DFT results

SnAgLiCl$_{4}$ (Imma) by r²SCAN+rVV10 → V$_{zz}$ at the Li nucleus -0.047 ×10²¹ V/m², electric field gradient asymmetry η at the lithium nucleus 0.40, size of the Li NMR quadrupolar coupling C$_{Q}$ 0.046 MHz, highest pure quadrupole resonance frequency of lithium 0.023 MHz, V$_{zz}$ at the Ag nucleus 3.44 ×10²¹ V/m², electric field gradient asymmetry η at the silver nucleus 0.25
InB3O6 (C2) by r2SCAN meta-GGA → V$_{zz}$ at the In nucleus -6.11 ×10²¹ V/m², electric field gradient asymmetry η at the indium nucleus 0.56, size of the In NMR quadrupolar coupling C$_{Q}$ 114 MHz, highest pure quadrupole resonance frequency of indium 18.5 MHz
C12H12O3SeW (P-1) by r²SCAN+rVV10 → V$_{zz}$ at the W nucleus -15.8 ×10²¹ V/m², electric field gradient asymmetry η at the tungsten nucleus 0.72, V$_{zz}$ at the Se nucleus -50.8 ×10²¹ V/m², electric field gradient asymmetry η at the selenium nucleus 0.60
GaYLaSi (Amm2) by r2SCAN meta-GGA → V$_{zz}$ at the La nucleus 1.67 ×10²¹ V/m², electric field gradient asymmetry η at the lanthanum nucleus 0.43, size of the La NMR quadrupolar coupling C$_{Q}$ 8.29 MHz, highest pure quadrupole resonance frequency of lanthanum 1.74 MHz, V$_{zz}$ at the Y nucleus -1.31 ×10²¹ V/m², electric field gradient asymmetry η at the yttrium nucleus 0.76